amorphous As17Sb13Se55.3Te14.7 / r2SCAN+D3 (remark: a learned potential made the glass; the network and its density may be an artifact of the potential) / formation energy: -0.041 eV/atom
monoclinic AuO4P [C2/c] / r2SCAN / energy of formation: -1.44 eV/atom